Computed values

[DFT-r2SCAN] hexagonal Sc8Te [P-62m, No. 189]: thermal expansion coefficient along the a axis at 300 K = 9.3 ppm/°C, b-axis CTE at 300 K = 9.3 ppm/°C, axial thermal expansivity αc at 300 K = 15.7 ppm/°C
[r²SCAN+rVV10] ε-molybdenum(VI) oxide: thermal expansion coefficient along the a axis at 300 K = 3.0 ppm/°C, b-axis CTE at 300 K = -1.2 ppm/°C, axial thermal expansivity αc at 300 K = 44.0 ppm/°C
[DFT-r2SCAN] Zr2InN [P63/mmc]: thermal expansion coefficient along the a axis at 300 K = 9.6 ppm/°C, b-axis CTE at 300 K = 9.6 ppm/°C, axial thermal expansivity αc at 300 K = 5.3 ppm/°C
[DFT-r2SCAN] H-type La2Si2O7 [P-1]: thermal expansion coefficient along the a axis at 300 K = 8.6 ppm/°C, b-axis CTE at 300 K = 11.4 ppm/°C, axial thermal expansivity αc at 300 K = 9.9 ppm/°C